First-principles data

DFT (LDA) gives TaCo₄Ag (space group F4̄3m) a density of states within about 0.4 eV of the Fermi level of 1.448 states/eV per atom, a spin polarisation near the Fermi level of -28.12 % and a largest spin moment on one atom of 0.421 μB.
rev-vdW-DF2 gives Y₄AsBi₃ (space group Cmmm) a density of states within about 0.4 eV of the Fermi level of 0.182 states/eV per atom.
DFT-PBEsol gives IrAlO4 (space group I41md) (-2% uniaxial strain along [110]) a density of states within about 0.4 eV of the Fermi level of 0.332 states/eV per atom, an energy relative to the unstrained cell of 1.945 meV/atom and a uniaxial stress, positive in tension of -2.999 GPa.
r2SCAN+rVV10 predicts that Mo incorporated on the Ta sublattice (Mo_{Ta}) in TaRhCo₄ (space group F4̄3m) (on 1 of 4 sublattice sites) (remark: doubtful) has a density of states within about 0.4 eV of the Fermi level of 0.978 states/eV per atom, a spin polarisation near the Fermi level of -58.15 %, a net spin moment of the cell of 28.21 μB and a largest spin moment on one atom of 1.891 μB.
HSEsol gives Hf incorporated on the Co sublattice (Hf_{Co}) in L12 CoPt₃ (on 1 of 8 sublattice sites) a density of states within about 0.4 eV of the Fermi level of 0.531 states/eV per atom, a spin polarisation near the Fermi level of 0.89 %, a net spin moment of the cell of 22.95 μB and a largest spin moment on one atom of 2.495 μB.
r2SCAN+SOC predicts that Zr₃C₂Sn MAX phase has a density of states within about 0.4 eV of the Fermi level of 0.264 states/eV per atom.
DFT-PBEsol predicts that Au₉In₃Bi₂Sb (space group R3) (at p = 4 GPa) has a density of states within about 0.4 eV of the Fermi level of 0.339 states/eV per atom.
HISS predicts that SrCeHg₂ (space group P4/mmm) has a density of states within about 0.4 eV of the Fermi level of 0.999 states/eV per atom, a spin polarisation near the Fermi level of 51.70 % and a largest spin moment on one atom of 1.193 μB.
DFT-PBEsol gives BaCaSi₄ (space group P6/mmm) (superlattice period 1 + 1) a density of states within about 0.4 eV of the Fermi level of 0.484 states/eV per atom.
DFT (r2SCAN) predicts that Hf3TiFe8 (space group R3m) (-1.5% biaxial strain in the (10-10) plane) (remark: doubtful) has a density of states within about 0.4 eV of the Fermi level of 0.515 states/eV per atom, a spin polarisation near the Fermi level of -5.53 %, a largest spin moment on one atom of 2.443 μB, an energy relative to the unstrained cell of 6.548 meV/atom and a mean in-plane stress, positive in tension of -5.080 GPa.
SCAN predicts that Pd3Te8 (space group R-3) (at 2 GPa) has a density of states within about 0.4 eV of the Fermi level of 0.492 states/eV per atom.
DFT-PBEsol predicts that TiV2Mn (space group Immm) has a density of states within about 0.4 eV of the Fermi level of 1.028 states/eV per atom.
DFT-PBEsol gives anti-Th3P4-type Gd₄Sb₃ a density of states within about 0.4 eV of the Fermi level of 3.054 states/eV per atom, a spin polarisation near the Fermi level of -76.14 % and a largest spin moment on one atom of 7.239 μB.
DFT (r2SCAN) gives a neutral native La interstitial (Laᵢ) in La₂AuGa₇ (space group P4̄m2) (supercell size: 30 atoms) a density of states within about 0.4 eV of the Fermi level of 0.338 states/eV per atom.
DFT-PBEsol gives Nb₂Mo₄IrAl (space group Pm) a density of states within about 0.4 eV of the Fermi level of 0.976 states/eV per atom.
DFT-PBEsol predicts that GeBi₃O₇ (space group C222₁) (remark: doubtful: the average over energy may be far from the value at the Fermi level itself, and can even change the other way) has a density of states within about 0.4 eV of the Fermi level of 0.284 states/eV per atom.
optB88-vdW gives Nb₄ZnC₂P (space group P6̄m2) a density of states within about 0.4 eV of the Fermi level of 0.334 states/eV per atom.
PBEsol+SOC predicts that VCrRu₂ (space group P4/mmm) has a density of states within about 0.4 eV of the Fermi level of 1.229 states/eV per atom, a largest spin moment on one atom of 2.086 μB and a largest orbital moment on one atom, in size of 0.011 μB.
DFT-PBEsol predicts that Sc₂AsSb (space group C2/m) has a density of states within about 0.4 eV of the Fermi level of 0.226 states/eV per atom.
hybrid DFT (HSE06) gives Hf incorporated on the Mn sublattice (Hf_{Mn}) in manganese aluminum (space group P4/mmm) (on 1 of 16 sublattice sites) (remark: doubtful: the cell isn't fully relaxed) a density of states within about 0.4 eV of the Fermi level of 0.390 states/eV per atom, a spin polarisation near the Fermi level of -30.98 %, a net spin moment of the cell of 57.32 μB and a largest spin moment on one atom of 4.179 μB.
optB88-vdW predicts that Cr₅B₃ (space group I4/mcm) (at p = 3 GPa) has a density of states within about 0.4 eV of the Fermi level of 0.793 states/eV per atom.
DFT-PBEsol gives Ce substituting for Sm in KSmS2 (space group R-3m) (1 in 7) a density of states within about 0.4 eV of the Fermi level of 1.562 states/eV per atom, a spin polarisation near the Fermi level of 95.76 %, a net spin moment of the cell of 31 μB and a largest spin moment on one atom of 5.264 μB.
hybrid DFT (HSE06) gives S incorporated on the P sublattice (S_{P}) in Pd₂SnP (space group Pnma) (on 1 of 8 sublattice sites) a density of states within about 0.4 eV of the Fermi level of 0.241 states/eV per atom.
DFT (r2SCAN) gives Mn2CoIn (space group F-43m) (remark: not the ground state) a density of states within about 0.4 eV of the Fermi level of 0.737 states/eV per atom, a spin polarisation near the Fermi level of -45.11 % and a largest spin moment on one atom of 3.727 μB.
hybrid DFT (HSE06) gives Zn3SnPb2As3Sb3 (space group Cm) a density of states within about 0.4 eV of the Fermi level of 0.055 states/eV per atom.
AM05 predicts that silver(II) sulphate (space group P1̄) ((010)-plane biaxial strain: +3%, cell clamped out of plane) has a density of states within about 0.4 eV of the Fermi level of 0.319 states/eV per atom.
hybrid DFT (HSE06) gives Ag incorporated on the Ru sublattice (Ag_{Ru}) in Ba₃ZrRu₂O₉ (space group P6₃/mmc) (on 1 of 4 sublattice sites) a density of states within about 0.4 eV of the Fermi level of 0.146 states/eV per atom.
DFT-PBEsol gives Pd incorporated on the Pt sublattice (Pd_{Pt}) in TiNb₂Pt (space group P4₂/mmc) (on 1 of 8 sublattice sites) a density of states within about 0.4 eV of the Fermi level of 0.896 states/eV per atom.
DFT-PBEsol predicts that Pt₃CuNiAl₃ (space group I4mm) ((100) biaxial strain, ε = -2%) has a density of states within about 0.4 eV of the Fermi level of 0.444 states/eV per atom, an energy relative to the unstrained cell of 9.525 meV/atom and a mean in-plane stress, positive in tension of -5.257 GPa.
DFT (r2SCAN) predicts that a neutral In vacancy (9-fold site) in Au5In3 (space group Cmcm) (32-atom cell) has a density of states within about 0.4 eV of the Fermi level of 0.326 states/eV per atom.
DFT-PBEsol predicts that Co4Hf3Ga (space group Im-3m) has a density of states within about 0.4 eV of the Fermi level of 0.827 states/eV per atom, a spin polarisation near the Fermi level of 5.00 %, a shear modulus (Hill average) of 59.42 GPa, a Young's modulus (Hill average) of 159.9 GPa, a highest zone-centre vibration of the computed cell of 199.9 cm⁻¹ and a largest spin moment on one atom of 0.464 μB.
DFT (r2SCAN) gives a neutral Mg vacancy (V_{Mg}) in Ba₃MgO (space group Pm3̄m) (supercell size: 40 atoms) a density of states within about 0.4 eV of the Fermi level of 0.828 states/eV per atom.